Computed values

When cubic SrZrO3 is calculated with LAK, the cell volume is 72.83 Å³, the number of formula units Z is 1 and the volume per atom is 14.57 Å³. When half-Heusler ZrIrAs is calculated with PET-OMat-S (machine-learned potential), the cell volume (12 atoms) is 234.1 Å³ and the volume per atom is 19.51 Å³.